{"formula": "Mg3ZnO4", "sg": "P4/mmm", "case": "at 600 K", "xc": "r2SCAN meta-GGA", "lattice thermal conductivity [W/(m K)]": 9.3, "isotopically pure lattice thermal conductivity [W/(m K)]": 9.5, "lattice thermal conductivity in 100 nm grains [W/(m K)]": 6.1, "lattice thermal diffusivity [mm²/s]": 2.3, "isochoric heat capacity [MJ/(m³ K)]": 4.10, "heat capacity weighted anharmonic linewidth percent of frequency": 3.7}
{"formula": "CdGaSbS", "sg": "R3m, No. 160", "case": "300 K", "xc": "r2SCAN+rVV10", "lattice thermal conductivity (a) [W/(m K)]": 13, "lattice thermal conductivity (b) [W/(m K)]": 13, "lattice thermal conductivity (c) [W/(m K)]": 11}
{"formula": "copper beryllium gallium sulfide (CuBe₂GaS₄)", "sg": "I-42m, No. 121", "case": "600 K", "xc": "r2SCAN meta-GGA", "lattice thermal conductivity [W/(m K)]": 8.4, "isotopically pure lattice thermal conductivity [W/(m K)]": 8.4, "lattice thermal conductivity in 100 nm grains [W/(m K)]": 4.9, "lattice thermal diffusivity [mm²/s]": 3.5, "isochoric heat capacity [MJ/(m³ K)]": 2.39, "heat capacity weighted anharmonic linewidth percent of frequency": 2.0}
{"formula": "Mg₃NF₃", "sg": "Pm-3m, No. 221", "case": "300 K", "xc": "r2SCAN meta-GGA", "lattice thermal conductivity [W/(m K)]": 19, "isotopically pure lattice thermal conductivity [W/(m K)]": 20, "lattice thermal conductivity in 100 nm grains [W/(m K)]": 12, "lattice thermal diffusivity [mm²/s]": 6.2, "isochoric heat capacity [MJ/(m³ K)]": 3.10, "heat capacity weighted anharmonic linewidth percent of frequency": 1.6}
{"formula": "Ca₂MgAsP", "sg": "Cmc2₁, No. 36", "case": "600 K", "xc": "r2SCAN meta-GGA", "lattice thermal conductivity (a) [W/(m K)]": 2.3, "lattice thermal conductivity (b) [W/(m K)]": 1.4, "lattice thermal conductivity (c) [W/(m K)]": 1.7}
{"formula": "Ba3MnRu2O9", "sg": "P-3m1", "case": "at 600 K", "xc": "r2SCAN+U", "lattice thermal conductivity (a) [W/(m K)]": 2.5, "lattice thermal conductivity (b) [W/(m K)]": 2.5, "lattice thermal conductivity (c) [W/(m K)]": 2.3}
{"formula": "Li3NbO4", "sg": "P2/c", "case": "at 300 K", "xc": "r2SCAN meta-GGA", "lattice thermal conductivity (a) [W/(m K)]": 3.3, "lattice thermal conductivity (b) [W/(m K)]": 3.1, "lattice thermal conductivity (c) [W/(m K)]": 4.2}
{"formula": "ordered Cd₀.₂₅Zn₀.₇₅S", "sg": "P-43m, No. 215", "case": "300 K", "xc": "r2SCAN meta-GGA", "lattice thermal conductivity [W/(m K)]": 15, "isotopically pure lattice thermal conductivity [W/(m K)]": 16, "lattice thermal conductivity in 100 nm grains [W/(m K)]": 5.6, "lattice thermal diffusivity [mm²/s]": 8.3, "isochoric heat capacity [MJ/(m³ K)]": 1.80, "heat capacity weighted anharmonic linewidth percent of frequency": 1.5}